According to BLYP, RuSnPb (space group Ima2) has a formation energy per atom of 0.24 eV per atom.

According to DFT-r2SCAN, tetragonal ordered SrAg2In0.5Ga1.5 (space group P-4m2, no. 115) has a width of the hyperbolic region of 0.00 eV and a mean ε2 over 800–2500 nm (interband only, no Drude term) of 37.

According to DFT-PBEsol, tetragonal LiGa3As2Se2 (space group P-4m2, no. 115) has an electron effective mass of 0.08 m_e.

According to r²SCAN+rVV10, K2Ag2NpTe4 (space group C2/m) has an average Bader volume of K of 22.2 Å3, an average Bader volume of Ag of 21.9 Å3, an average Bader volume of Np of 22.1 Å3 and an average Bader volume of Te of 43.2 Å3.

At the r²SCAN+U shifted to the HSE06 gap level, monoclinic Sr2CoTaO6 (space group C2/m, no. 12) shows a refractive index n (λ → ∞) of 2.16, a high-frequency dielectric constant ε∞ of 4.66, a real refractive index (589 nm) of 2.22, a reciprocal dispersive power of 25, a photon energy hν at the 1 per micron onset of direct absorption of 4.08 eV and a theoretical offset of the absorption onset above the band gap of 0.11 eV.

According to DFT-r2SCAN, cubic CeB6 (space group Pm-3m, no. 221) has a net magnetization of 0.00 μ_B/atom.

At the DFT-r2SCAN level, trigonal VMnAs2 (space group P-3m1, no. 164) shows an absolute value of the nuclear quadrupole coupling constant of manganese of 26.9 MHz, a position of the highest-frequency peak in the manganese NQR spectrum of 8.06 MHz, a main component Vzz of the EFG tensor at As of 1.22 ×10²¹ V/m², an asymmetry parameter of the electric field gradient at As of 0.42, an absolute value of the nuclear quadrupole coupling constant of arsenic of 9.14 MHz and a position of the highest-frequency peak in the arsenic NQR spectrum of 4.70 MHz.

At the DFT-r2SCAN level, trigonal Pt7IrO15F(10-10) (space group P3_2, no. 145) shows a surface energy of 1.66 J/m^2.